Computed values

At the r2SCAN level, La2NiRhZn4 (#38) shows an intensity reflection coefficient at 450 nm of 55 %, an intensity reflection coefficient at 550 nm of 53 %, an intensity reflection coefficient at 633 nm of 51 % and an intensity reflection coefficient at 650 nm of 51 %.
At the r2SCAN level, Sc3RuRh2Ge3 (Amm2) shows an intensity reflection coefficient at 450 nm of 49 %, an intensity reflection coefficient at 550 nm of 44 %, an intensity reflection coefficient at 633 nm of 46 % and an intensity reflection coefficient at 650 nm of 48 %.
According to r2SCAN, CaAl4 (I4/mmm) has an intensity reflection coefficient at 450 nm of 69 %, an intensity reflection coefficient at 550 nm of 59 %, an intensity reflection coefficient at 633 nm of 60 % and an intensity reflection coefficient at 650 nm of 59 %.
According to r2SCAN, Mo4Ni2C (#227) has an intensity reflection coefficient at 450 nm of 57 %, an intensity reflection coefficient at 550 nm of 60 %, an intensity reflection coefficient at 633 nm of 62 % and an intensity reflection coefficient at 650 nm of 63 %.
At the r2SCAN level, LiCa2Pt4Ge3 (#115) shows an intensity reflection coefficient at 450 nm of 43 %, an intensity reflection coefficient at 550 nm of 52 %, an intensity reflection coefficient at 633 nm of 56 % and an intensity reflection coefficient at 650 nm of 57 %.
At the r2SCAN level, Hf2ZrIn (#123) shows an intensity reflection coefficient at 450 nm of 53 %, an intensity reflection coefficient at 550 nm of 56 %, an intensity reflection coefficient at 633 nm of 63 % and an intensity reflection coefficient at 650 nm of 64 %.
At the r2SCAN level, Ca2Ag5Al5 (#47) shows an intensity reflection coefficient at 450 nm of 58 %, an intensity reflection coefficient at 550 nm of 56 %, an intensity reflection coefficient at 633 nm of 54 % and an intensity reflection coefficient at 650 nm of 53 %.
According to r2SCAN, Au8Ga (#139) has an intensity reflection coefficient at 450 nm of 47 %, an intensity reflection coefficient at 550 nm of 63 %, an intensity reflection coefficient at 633 nm of 82 % and an intensity reflection coefficient at 650 nm of 83 %.
At the r2SCAN level, LaMg6Sn6 (#71) shows an intensity reflection coefficient at 450 nm of 63 %, an intensity reflection coefficient at 550 nm of 63 %, an intensity reflection coefficient at 633 nm of 64 % and an intensity reflection coefficient at 650 nm of 64 %.
At the r2SCAN+rVV10 level, PdAlTe4 (C2/m) shows an intensity reflection coefficient at 450 nm of 47 %, an intensity reflection coefficient at 550 nm of 63 %, an intensity reflection coefficient at 633 nm of 69 % and an intensity reflection coefficient at 650 nm of 69 %.
At the r2SCAN level, Mg2Pt9Ga (#123) shows an intensity reflection coefficient at 450 nm of 64 %, an intensity reflection coefficient at 550 nm of 65 %, an intensity reflection coefficient at 633 nm of 57 % and an intensity reflection coefficient at 650 nm of 57 %.
According to r2SCAN, Hf3Zr3PtBi2 (P-62m) has an intensity reflection coefficient at 450 nm of 46 %, an intensity reflection coefficient at 550 nm of 54 %, an intensity reflection coefficient at 633 nm of 55 % and an intensity reflection coefficient at 650 nm of 56 %.
At the r2SCAN level, ScPt2Si2 (#12) shows an intensity reflection coefficient at 450 nm of 43 %, an intensity reflection coefficient at 550 nm of 47 %, an intensity reflection coefficient at 633 nm of 51 % and an intensity reflection coefficient at 650 nm of 52 %.
According to r2SCAN, Zr2NiP (Amm2) has an intensity reflection coefficient at 450 nm of 46 %, an intensity reflection coefficient at 550 nm of 56 %, an intensity reflection coefficient at 633 nm of 51 % and an intensity reflection coefficient at 650 nm of 50 %.
According to r2SCAN, CeZn (#221) has an intensity reflection coefficient at 450 nm of 54 %, an intensity reflection coefficient at 550 nm of 63 %, an intensity reflection coefficient at 633 nm of 58 % and an intensity reflection coefficient at 650 nm of 57 %.
At the r2SCAN level, YbRu2Al10 (#63) shows an intensity reflection coefficient at 450 nm of 58 %, an intensity reflection coefficient at 550 nm of 57 %, an intensity reflection coefficient at 633 nm of 56 % and an intensity reflection coefficient at 650 nm of 56 %.
At the r2SCAN level, CrCu7 (#225) shows an intensity reflection coefficient at 450 nm of 57 %, an intensity reflection coefficient at 550 nm of 67 %, an intensity reflection coefficient at 633 nm of 70 % and an intensity reflection coefficient at 650 nm of 70 %.
At the r2SCAN level, BaCoIrP2 (I-4m2) shows an intensity reflection coefficient at 450 nm of 37 %, an intensity reflection coefficient at 550 nm of 34 %, an intensity reflection coefficient at 633 nm of 45 % and an intensity reflection coefficient at 650 nm of 46 %.
At the r2SCAN level, La2PdPt4Al3 (#115) shows an intensity reflection coefficient at 450 nm of 51 %, an intensity reflection coefficient at 550 nm of 50 %, an intensity reflection coefficient at 633 nm of 58 % and an intensity reflection coefficient at 650 nm of 59 %.
At the r2SCAN level, HfNiCu4 (F-43m) shows an intensity reflection coefficient at 450 nm of 41 %, an intensity reflection coefficient at 550 nm of 64 %, an intensity reflection coefficient at 633 nm of 63 % and an intensity reflection coefficient at 650 nm of 61 %.
According to r2SCAN, La2CuAl2 (#12) has an intensity reflection coefficient at 450 nm of 60 %, an intensity reflection coefficient at 550 nm of 60 %, an intensity reflection coefficient at 633 nm of 59 % and an intensity reflection coefficient at 650 nm of 60 %.
At the r2SCAN level, Zr5ZnGe3 (#193) shows an intensity reflection coefficient at 450 nm of 45 %, an intensity reflection coefficient at 550 nm of 50 %, an intensity reflection coefficient at 633 nm of 49 % and an intensity reflection coefficient at 650 nm of 49 %.
According to r2SCAN, Ca2Cu (#12) has an intensity reflection coefficient at 450 nm of 55 %, an intensity reflection coefficient at 550 nm of 68 %, an intensity reflection coefficient at 633 nm of 74 % and an intensity reflection coefficient at 650 nm of 75 %.
At the r2SCAN level, Ta2RhPt6 (#12) shows an intensity reflection coefficient at 450 nm of 55 %, an intensity reflection coefficient at 550 nm of 57 %, an intensity reflection coefficient at 633 nm of 58 % and an intensity reflection coefficient at 650 nm of 59 %.
At the r2SCAN level, Ca2MgRh5B2 (#127) shows an intensity reflection coefficient at 450 nm of 47 %, an intensity reflection coefficient at 550 nm of 49 %, an intensity reflection coefficient at 633 nm of 50 % and an intensity reflection coefficient at 650 nm of 51 %.
According to r2SCAN, LaNiCu4 (#187) has an intensity reflection coefficient at 450 nm of 49 %, an intensity reflection coefficient at 550 nm of 60 %, an intensity reflection coefficient at 633 nm of 63 % and an intensity reflection coefficient at 650 nm of 63 %.
According to r2SCAN, Y6Al2CN (#225) has an intensity reflection coefficient at 450 nm of 58 %, an intensity reflection coefficient at 550 nm of 50 %, an intensity reflection coefficient at 633 nm of 52 % and an intensity reflection coefficient at 650 nm of 53 %.
According to r2SCAN, Sr4AuGa3 (#25) has an intensity reflection coefficient at 450 nm of 45 %, an intensity reflection coefficient at 550 nm of 43 %, an intensity reflection coefficient at 633 nm of 50 % and an intensity reflection coefficient at 650 nm of 51 %.
At the r2SCAN level, Zr2NiSn (#11) shows an intensity reflection coefficient at 450 nm of 44 %, an intensity reflection coefficient at 550 nm of 43 %, an intensity reflection coefficient at 633 nm of 44 % and an intensity reflection coefficient at 650 nm of 45 %.
According to r2SCAN, Ti3IrN (#221) has an intensity reflection coefficient at 450 nm of 46 %, an intensity reflection coefficient at 550 nm of 50 %, an intensity reflection coefficient at 633 nm of 50 % and an intensity reflection coefficient at 650 nm of 50 %.
According to r2SCAN, LaNiPdAl (#160) has an intensity reflection coefficient at 450 nm of 53 %, an intensity reflection coefficient at 550 nm of 59 %, an intensity reflection coefficient at 633 nm of 57 % and an intensity reflection coefficient at 650 nm of 57 %.
At the r2SCAN level, Ni4Cu2Si7 (C2/m) shows an intensity reflection coefficient at 450 nm of 50 %, an intensity reflection coefficient at 550 nm of 50 %, an intensity reflection coefficient at 633 nm of 47 % and an intensity reflection coefficient at 650 nm of 47 %.